Simulation summary

Crystal  Symmetry  System  Functional  ΔE_f [eV/atom]
tetragonal Sn3Ni12As  #123  -  DFT (r2SCAN)  -0.1
hexagonal Co2Ru2MoNb  #187  (1,1) superlattice  MACE-MPA-0 (machine-learned potential)  -0.1
orthorhombic In2La2BaS7  #55  -  DFT (PBE)  -1.6
tetragonal CaFr2I2Cl2  #139  -  r²SCAN+rVV10  -2.2